Calculated properties

## LaIrPtGa5 (space group Imm2)
r²SCAN results
shear modulus: 42.3 GPa
elastic modulus (E): 112 GPa
Poisson's ratio ν: 0.32
D_calc: 9.79 g/cm³
bulk modulus −V(∂P/∂V): 103 GPa
universal anisotropy index A^U: 0.30

## Zn2Si2As3Sb (space group C2)
r²SCAN results
Θ_D (elastic): 353.9 K

## CaCoPH (space group R-3m)
HSE06 results
V/N: 14.3 Å3/atom

## MnTiO4 (space group P21/c)
r²SCAN+U results
remark: without LO-TO splitting
top zone-centre optical mode: 797 cm-1

## In2SeS, two-dimensional (2D) nanosheet, bilayer, parallel stacking, S above a hollow site
r²SCAN+D3(BJ) results
interlayer binding energy of the bilayer: 0.249 J/m^2

## Fe3Co (space group P4/nmm)
r²SCAN results
NN Fe–Co separation: 2.44 Å
shortest Fe–Fe bond length: 2.46 Å

## Ta2RuPdSn2 (space group I-42d)
r²SCAN results
E_above_hull: 50 meV per atom
crystal binding energy relative to isolated atoms: 5.77 eV atom⁻¹
D_calc: 11.31 g/cm³
formation energy per atom including spin-orbit coupling: -0.301 eV atom⁻¹

## Sr2Mn2P2N (space group C2/m)
r²SCAN results
maximum spin moment within an atomic sphere: 2.92 μB